Simulation summary

Task: estimate the SevenNet-l3i5 (machine-learned potential) result for Sc$_{2}$InGaSi$_{4}$O$_{14}$ (space group C2).
Answer: volume of the unit cell 513.6 Å³ and number of formula units Z 2

Q: What does r2SCAN meta-GGA give for Mn$_{3}$Co$_{4}$Sn (space group Im$\bar{3}$m)?
A: The volume of the unit cell (Z = 2) is 198.1 Å³ and the volume per atom is 12.38 Å³.

Task: estimate the PET-OMAD-S (machine-learned potential) result for Ag2Cu (space group I4/mcm).
Answer: volume of the unit cell 183.1 Å³, number of atoms in the cell 12 and volume per atom 15.26 Å³

Q: What does r²SCAN+D3(BJ) give for PtPS (space group P2$_{1}$3)?
A: The volume of the unit cell is 196.4 Å³ and the number of atoms in the cell is 12.

Q: What does DFT (PBEsol) give for Ba$_{5}$Bi$_{2}$OS (space group P4/mmm)?
A: The volume of the unit cell (Z = 1) is 324.3 Å³ and the volume per atom is 36.03 Å³.

Q: What does optB86b-vdW give for L12 TaRh$_{3}$?
A: The volume of the unit cell (4 atoms) is 57.84 Å³.

Q: What does DFT-LDA give for Na$_{2}$BePbP$_{2}$ (space group P3m1)?
A: The volume of the unit cell (Z = 1) is 124.1 Å³.

Task: estimate the PET-MAD-S 1.6 (machine-learned potential) result for Ru$_{3}$Rh (space group Pm$\bar{3}$m).
Answer: volume of the unit cell 54.29 Å³ and number of formula units Z 1

Task: estimate the DFT (PBEsol) result for LuAgZn$_{2}$ (space group Fm$\bar{3}$m).
Answer: volume of the unit cell 272.1 Å³ and number of atoms in the cell 16

Task: estimate the r2SCAN meta-GGA result for La$_{3}$Ge$_{2}$ (space group P4/mbm).
Answer: volume of the unit cell (10 atoms) 289.8 Å³

Task: estimate the r2SCAN meta-GGA result for PrZn$_{3}$WN$_{5}$ (space group P1).
Answer: volume of the unit cell 273.0 Å³, number of formula units Z 2 and volume per atom 13.65 Å³

Q: What does PBE0 give for K$_{3}$(CO$_{3}$)F (space group R$\bar{3}$c)?
A: The volume of the unit cell (hexagonal axes) is 793.4 Å³ and the number of formula units Z is 6.

Q: What does r2SCAN meta-GGA give for CsNiF3 (space group R-3m)?
A: The volume of the unit cell (hexagonal axes) is 726.7 Å³ and the number of formula units Z is 9.

Q: What does DFT-LDA give for SnTiSe$_{2}$Te$_{2}$ (space group P3m1)?
A: The volume of the unit cell (6 atoms) is 149.8 Å³.

Task: estimate the r2SCAN meta-GGA result for PdGa$_{2}$ (space group Fm$\bar{3}$m).
Answer: volume of the unit cell (Z = 4) 207.5 Å³

Task: estimate the DFT (PBEsol) result for ZrSc$_{3}$In$_{2}$Al$_{2}$ (space group I4mm).
Answer: volume of the unit cell 321.9 Å³ and number of atoms in the cell 16

Q: What does SevenNet-l3i5 (machine-learned potential) give for CuAg$_{3}$In$_{2}$ (space group P2/m)?
A: The volume of the unit cell is 111.5 Å³ and the number of atoms in the cell is 6.

Task: estimate the DFT (PBEsol) result for K$_{3}$Ag$_{3}$Sb$_{2}$ (space group R$\bar{3}$m).
Answer: volume of the unit cell (hexagonal axes) 718.4 Å³, number of atoms in the cell 24 and volume per atom 29.93 Å³

Task: estimate the DFT (PBEsol) result for PtIrAl$_{2}$ (space group I$\bar{4}$m2).
Answer: volume of the unit cell 112.9 Å³ and number of formula units Z 2

Q: What does vdW-DF-C09 give for Sr$_{2}$HfPbO$_{6}$ (space group P4/mmm)?
A: The volume of the unit cell is 145.7 Å³ and the number of atoms in the cell is 10.

Q: What does DFT (PBEsol) give for Si9C (space group R3m)?
A: The volume of the unit cell (hexagonal axes, 30 atoms) is 542.0 Å³.

Q: What does r2SCAN meta-GGA give for TiCo$_{7}$ (space group Fm$\bar{3}$m)?
A: The volume of the unit cell is 362.2 Å³, the number of formula units Z is 4 and the volume per atom is 11.32 Å³.

Q: What does HSE06 hybrid DFT give for Ag$_{2}$Se (space group P4/nmm)?
A: The volume of the unit cell is 158.8 Å³, the number of atoms in the cell is 6 and the volume per atom is 26.47 Å³.

Q: What does DFT-LDA give for SnSi7 (space group R3)?
A: The volume of the unit cell (hexagonal axes) is 457.7 Å³, the number of formula units Z is 3 and the volume per atom is 19.07 Å³.